Formula; Symmetry; Method; Energy above hull (E_hull) [meV/atom]; Cohesion energy [eV per atom]; DOS at E_F [per eV per atom]; Sommerfeld parameter γ from the bare DOS at E_F [mJ/(mol K²)]; D_calc [g/cm3]
YMo2Ga2; I4/mmm; r²SCAN; 107; 4.57; 0.28; 3.35; 7.69